DFT results

We ran SOGGA11 on Sr₄TiCoO₈ (Cmmm, #65) and found that its net spin moment is 0.07 μB/atom. When the (0 1 0) face of VO₂ (Pca2₁, #29) (top layer O, then V, O and O, from the bulk band edges) is calculated with HSE06, the surface EA is 5.91 eV. When InVO4 (Pnc2) is calculated with r2SCAN, the C44 is 28.6 GPa, the C55 is 56.8 GPa and the C66 is 99.4 GPa. When Sr₂Ag₄GaSn₃ (P4̄m2, #115) is calculated with r2SCAN, the mean atoms-in-molecules (AIM) basin volume for Sr is 20.6 Å3, the mean atoms-in-molecules (AIM) basin volume for Ag is 24.5 Å3, the mean atoms-in-molecules (AIM) basin volume for Ga is 22.0 Å3 and the mean atoms-in-molecules (AIM) basin volume for Sn is 28.1 Å3. When CO₂ (P4₂/mnm, #136) is calculated with r2SCAN+rVV10, the convex hull distance ΔE_hull is 9 meV per atom, the E_coh is 5.84 eV/atom and the ρ is 1.81 g/cm³. When CO2 (dry ice, Pa-3) is measured, the density is 1560 kg/m³. When CaPtZn₂ (Pnma, #62) is calculated with r2SCAN, the reflection dip wavelength λ_dip is 490 nm and the reflectivity at the dip wavelength is 46 %. When silicon at the gallium position in ordered Ga₀.₇₅Al₀.₂₅N (Cm, #8) (2a (0, 0, 0), allowed μi giving the lowest defect ΔHf) is calculated with r2SCAN with HSE06 band edges (remark: further charges may be stable), the defect formation energy at the valence band maximum (q = +1) is -2.35 eV and the defect formation energy at the valence band maximum (q = 0) is 1.34 eV. When LaAuO3 (Pbcm) (at 600 K) is calculated with r2SCAN, the 50% quantile of the κL-weighted phonon frequency distribution is 48 cm⁻¹ and the 90% quantile of the κL-weighted phonon frequency distribution is 128 cm⁻¹. When K₂Cr₂PuS₆ (C2/m, #12) is calculated with HSE06, the calculated Eg^dir is 2.32 eV. When fluorine at the oxygen position complexed with a silicon vacancy in hafnon (HfSiO₄) is calculated with HSE06 (remark: the host may rearrange around F_O–v_Si(+2); a lower state of F_O–v_Si(+2) may be missing; F_O–v_Si can rearrange into a lower defect), the net magnetic moment of the defect with charge +2 is 3 μB. When SrBi₂Ta₂O₉(100)/HfSe₃(001) is calculated with r2SCAN+rVV10, the shortest nearest-neighbor distance across the interface is 3.11 Å. We ran r2SCAN on Y₅SiS₄ (I4/m, #87) and found that its spectral width of the indefinite-permittivity range is 0.00 eV and its mean interband ε″ (800–2500 nm) is 5.3. We ran LDA on β-MoNi₄ (uniaxial strain ε = +1.5% along [110]) and found that its DOS within ~0.2 eV of EF is 1.007 states/eV per atom. We ran r2SCAN on Zr3Pd2In3 (P-62m) and found that its bare conduction-electron plasma energy Ep is 2.85 eV, its minimum Drude plasma frequency over polarization directions is 2.12 eV, its lowest bulk plasmon energy is 13.40 eV, its LSPR quality factor −ε′/ε″ (λ = 633 nm) is 0.00, its total solar absorptance of an opaque surface is 43 % and its luminous transmittance of a 10 nm thick film is 22 %. We ran r2SCAN + SOC on conduction-band electrons in γ-CaSO₄ (P6₄22, #181) and found that its thermoelectric power at 600 K and a carrier density of 1e+18 cm⁻³ is -528 μV/K, its thermoelectric power at 600 K and a carrier density of 1e+19 cm⁻³ is -332 μV/K, its thermoelectric power at 600 K and a carrier density of 1e+20 cm⁻³ is -150 μV/K and its thermoelectric power at 600 K and a carrier density of 1e+21 cm⁻³ is -42 μV/K. We ran r2SCAN on Ta₃Rh₂Pt₃ (Immm, #71) and found that its C44 is 130 GPa, its C55 is 144 GPa and its C66 is 158 GPa. When Fdd2 Ba3P4(010) on P63mc GaN(10-10) is calculated with r2SCAN+rVV10 with HSE06 band edges, the valence band discontinuity ΔEv (positive if higher in Ba₃P₄) is 1.51 eV and the conduction band discontinuity ΔEc (positive if higher in Ba₃P₄) is -0.620 eV. When Ca₂Ru₅B₄ (Fmmm, #69) is calculated with r2SCAN, the orbital-resolved DOS at EF for Ca 3d (eV⁻¹ per Ca atom) is 0.16, the orbital-resolved DOS at EF for Ru 4d (eV⁻¹ per Ru atom) is 0.89 and the orbital-resolved DOS at EF for B 2p (eV⁻¹ per B atom) is 0.17. When TiTa2Ru (I4/mmm) is calculated with GAM, the DOS within ~0.2 eV of EF is 0.649 states/eV per atom. When PtCuAuIn (I4̄m2, #119) is calculated with r2SCAN, the lightness (L*) is 77, the color coordinate a* is 5, the b* is 1 and the C*ab is 6. We ran PBEsol on Sc2InAlN4 (P4mm) and found that its V/N is 10.9 Å3/atom. When Na₂MgPaS₄ (P2/m, #10) is calculated with r2SCAN, the convex hull distance ΔE_hull is 36 meV per atom, the E_coh is 4.46 eV/atom, the ρ is 4.12 g/cm³ and the formation energy with SOC is -1.706 eV/atom. We ran r2SCAN+rVV10 on RbCd4AsP2 (R-3m) and found that its me* is 0.06 m_0. When Pb₂MgFeO₆ (R3, #146) is calculated with r2SCAN+U, the electric field gradient Vzz at Mg is 0.33 ×10²¹ V/m², the asymmetry parameter of the electric field gradient at Mg is 0.00, the Mg quadrupolar coupling constant CQ (absolute value) is 1.58 MHz, the highest ν_NQR(Mg) is 0.473 MHz, the electric field gradient Vzz at Fe is 2.25 ×10²¹ V/m² and the asymmetry parameter of the electric field gradient at Fe is 0.00. We ran r2SCAN on ScZrAsP (P4/mmm, #123) and found that its lightness (L*) is 67, its color coordinate a* is -1, its b* is -2 and its C*ab is 2. When LaIrSn₂ (Cmcm, #63) is calculated with r2SCAN, the ρ is 9.411 g/cm³, the average distance from each atom to its closest neighbor is 2.806 Å, the unit cell dimension a is 4.570 Å, the cell parameter along the b axis is 18.98 Å, the lattice parameter c is 4.627 Å and the average Sn-site bond length (first coordination sphere) is 2.704 Å. When YZrCu₂Al₂ (P6̄m2, #187) is calculated with HSE06 (remark: without LO-TO splitting), the highest-frequency Γ mode without LO–TO splitting is 319 cm⁻¹. When Ti₆C₅ (C2/m, #12) is calculated with r2SCAN, the V/N is 11.1 Å3/atom. We ran r2SCAN+rVV10 on RbKWS₄ (P2₁/m, #11) and found that its me* is 1.90 m_0. We ran r2SCAN on CdNbO₃F (P2₁/m, #11) and found that its electric field gradient Vzz at F is -5.81 ×10²¹ V/m² and its asymmetry parameter of the electric field gradient at F is 0.64. We ran r2SCAN on YPt₄Ga (Cmcm, #63) and found that its orbital-resolved DOS at EF for Y 4d (eV⁻¹ per Y atom) is 0.31, its orbital-resolved DOS at EF for Pt 5d (eV⁻¹ per Pt atom) is 0.33, its orbital-resolved DOS at EF for Ga 4s (eV⁻¹ per Ga atom) is 0.081 and its orbital-resolved DOS at EF for Ga 4p (eV⁻¹ per Ga atom) is 0.27. When KGeTaS₅ (P1̄, #2) is calculated with r2SCAN, the rate of change of the band gap with pressure is -108 meV/GPa, the calculated ∂Eg/∂(ln V) is 1.67 eV, the calculated V(∂Eg^dir/∂V) is 1.73 eV and the incompressibility K is 15.4 GPa.